| crystal | space group | functional | result |
|---|---|---|---|
| NbP (niobium phosphide) | P-6m2 | DFT (PBE) | unit cell volume (2 atoms) 32.11 Å³ |
| LaAgTe2 | P212121 | HISS | unit cell volume 533.1 Å³; number of formula units Z 4; volume per atom 33.32 Å³ |
| Hf2CSn MAX phase | - | HSE06 hybrid DFT | unit cell volume (Z = 2) 138.6 Å³ |
| RhGaO4 | I41md | r2SCAN meta-GGA | unit cell volume 244.1 Å³; number of formula units Z 4 |